Computed values

## SnCdTe2, sheet
DFT-r2SCAN results
directional harmonic mean hole mass ⟨1/m_h*⟩⁻¹: 0.784 m_e

## antifluorite dimagnesium stannide [Fm-3m, cubic], +1.5% biaxial strain in the (001) plane
DFT-PBEsol results
average DOS within approximately ±0.2 eV of the Fermi level: 0.091 states/eV per atom
strain-induced change in total energy: 2.877 meV per atom
average in-plane stress (tensile positive): 1.162 GPa